Simulation summary

Calculations on SbBr3 in Pnma with r²SCAN+rVV10 shifted to the HSE06 gap yield an onset of direct absorption at 1 per μm of 3.91 eV, a calculated onset above band gap of 0.12 eV, an onset of direct absorption at 10 per μm of 4.12 eV, a direct absorption at 589 nm of 0.00 per μm and an efficiency of an ideal solar cell 0.5 μm thick by direct absorption of 0.1 %.
With r²SCAN+rVV10 with HSE06 band edges, we obtain for the Br_S defect in strontium trisulfide in Aea2 (site 8b at 0.14 0.17 0.64) (remark: further charges may be stable) a zero phonon line (electron capture at charge 0) of 1.70 eV, a relaxation energy (electron capture at charge 0) of 0.52 eV, a mean phonon energy (electron capture at charge 0) of 27 meV, a lower bound on the Huang Rhys factor (electron capture at charge 0) of 19.2, a classical barrier to nonradiative capture (electron capture at charge 0) of 0.68 eV and an emission peak if radiative (electron capture at charge 0) of 1.19 eV.
Calculations on the V_Al defect in 2H-aluminum nitride (in the growth that favours it most) with r²SCAN with HSE06 band edges yield a formation energy with Fermi level at valence band top (charge +3) of 4.70 eV, a formation energy with Fermi level at valence band top (charge -2) of 12.01 eV and a formation energy with Fermi level at valence band top (charge -3) of 15.19 eV.
With r²SCAN+rVV10, we obtain for RbK2GeSe3 in C2/m an energy of formation of -1.16 eV/atom.
Calculations on Yb2(C2O4)(HPO3)2·4H2O in P-1 with r²SCAN shifted to the HSE06 gap yield an onset of direct absorption at 1 per μm of 4.74 eV, a calculated onset above band gap of 0.07 eV, an onset of direct absorption at 10 per μm of 8.66 eV, a direct absorption at 589 nm of 0.00 per μm and an efficiency of an ideal solar cell 0.5 μm thick by direct absorption of 0.0 %.
Calculations on TiNbAuAl in Pmmm with r²SCAN yield a bulk modulus of 153 GPa.
Calculations on NiTi2O5 in C2/c (at 300 K) with r²SCAN+U yield a median free path (heat carriers) of 38 nm, a median speed (heat carriers) of 3.9 km/s and a median lifetime (heat carriers) of 8.3 ps.
With HSE06, we obtain for the Bi_As (q = 0) defect in Ca2BiAs in P4/mmm (32-atom cell) a density of states within about 0.4 eV of the Fermi level of 0.298 states/eV per atom.
Calculations on InCuSb in F-43m with BEEF-vdW yield a lowest optical phonon at the zone centre (negative if imaginary) of 90.47 cm⁻¹.
With r²SCAN, we obtain for Ta3WB4 in Amm2 an energy of formation of -0.76 eV/atom.
Calculations on SrMg2Ag3 in Cmcm with r²SCAN yield a mean Bader basin volume (Sr) of 22.9 Å³, a mean Bader basin volume (Mg) of 8.5 Å³ and a mean Bader basin volume (Ag) of 34.7 Å³.
With r²SCAN, we obtain for Al6N5P in P31m (+1.2% biaxial strain in the (0001) plane) a volume of 11.9 Å³/atom.
With r²SCAN+rVV10, we obtain for CsZnSbTe3 in Cmcm a reflectance (450 nm) of 39 %, a reflectance (550 nm) of 45 %, a reflectance (633 nm) of 42 % and a reflectance (650 nm) of 41 %.
With r²SCAN+SOC, we obtain for SrAuAs in P-6m2 (-2.4% biaxial strain in the (0001) plane) a density of states within about 0.2 eV of the Fermi level of 0.260 states/eV per atom and a mean Fermi velocity of 3.934 10⁵ m/s.
Calculations on Zr on Sc's site in BiScO3 in C2/c (site 4e at 0 0.25 0.25, in the growth that favours it most) with r²SCAN with HSE06 band edges yield a formation energy with Fermi level at valence band top (charge +1) of -2.21 eV and a formation energy with Fermi level at valence band top (charge -1) of 4.59 eV.
With PET-MAD-S 1.6 (machine-learned potential), we obtain for ordered Ba0.5Sr0.5InP in Imma a volume of 31.3 Å³/atom.
Calculations on Mg2ZnTe3 in Cc with r²SCAN yield a lattice thermal conductivity along c at 300 K by the Boltzmann equation in r2SCAN of 11.09 W/(m K).
With MS2, we obtain for a neutral Mg-on-In antisite in MgIn2 in I4/mmm (27-atom cell) a density of states within about 0.4 eV of the Fermi level of 0.427 states/eV per atom.
With r²SCAN+rVV10, we obtain for Cs3Rb2CuSb2 in R-3m a nearest neighbours (Cu–Sb) of 2.47 Å, a nearest neighbours (Rb–Cu) of 3.71 Å, a nearest neighbours (Cs–Sb) of 3.76 Å and a nearest neighbours (Cs–Cs) of 3.91 Å.
With r²SCAN+rVV10, we obtain for RbMgScCl6 in P-31c (at 300 K) a lattice thermal conductivity of 0.80 W/(m K), an isotopically pure lattice thermal conductivity of 0.81 W/(m K), a lattice thermal conductivity in 100 nm grains of 0.73 W/(m K), a lattice thermal diffusivity of 0.60 mm²/s, an isochoric heat capacity of 1.33 MJ/(m³ K) and a heat capacity weighted anharmonic linewidth percent of frequency of 6.4.
With r²SCAN, we obtain for Y3Pt5 in Cmcm a reflectance (450 nm) of 51 %, a reflectance (550 nm) of 56 %, a reflectance (633 nm) of 57 % and a reflectance (650 nm) of 57 %.
Calculations on PdInGa in Pnma with r²SCAN yield a field gradient Vzz (Pd) of -4.69 ×10²¹ V/m², a field gradient's asymmetry (Pd) of 0.55, a quadrupole coupling size (Pd) of 74.9 MHz, a highest NQR line (Pd) of 21.3 MHz, a field gradient Vzz (In) of 4.43 ×10²¹ V/m² and a field gradient's asymmetry (In) of 0.72.
Calculations on K2SrI2Br2 in C2/m with r²SCAN+rVV10 yield a mean electron mass of 0.65 m_e.
With r²SCAN+rVV10, we obtain for amorphous Hf60Al19Zr16Ti5 oxide (remark: a learned potential made the glass) a Cahill-Pohl minimum thermal conductivity at 300 K of 0.96 W/(m K), a Cahill-Pohl minimum thermal conductivity at high temperature of 1.1 W/(m K), a longitudinal speed of sound of 5.05 km/s and a transverse speed of sound of 2.57 km/s.
With r²SCAN shifted to the HSE06 gap, we obtain for PmCoH6 in R-3m a refractive index at 589 nm (across c) of 2.53 and a refractive index at 589 nm (along c) of 2.60.
With r²SCAN, we obtain for vanadium(V) oxide in C2/c (on the lattice of Ta2O5) a mean distance to the nearest neighbour of 1.696 Å and a mean distance from the V site to its 6 nearest neighbours of 2.007 Å.
With r²SCAN + spin-orbit coupling, we obtain for ScNb2Mn3 in P4/mmm a magnetic anisotropy constant of 0.39 MJ/m³, a magnetic anisotropy energy of 0.083 meV per magnetic atom, a magnetic anisotropy field of 1.3 T, a magnetic hardness parameter of 0.97, a bound on the energy product of 104 kJ/m³ and a spin magnetisation of 0.72 T.
Calculations on a 2D sheet of stannic oxide in P-3m1 (2 layers) with r²SCAN+D3(BJ) yield a cleavage energy of 0.34 J/m2.
With r²SCAN, we obtain for ordered CdSn0.5Si0.5P2 in I-4 a mean electron mass of 0.17 m_e.
Calculations on MnAuZn2 in I4/mmm with r²SCAN yield a mean Bader charge (Mn) of 0.70 e, a mean Bader charge (Au) of -1.10 e and a mean Bader charge (Zn) of 0.20 e.
Calculations on a (221) slab of PtIn in Pm-3m with r²SCAN yield a work function of 4.41 eV.
Calculations on Ba2Ni2Cu in R-3m with r²SCAN+rVV10 yield a net moment of 0.00 μB/atom.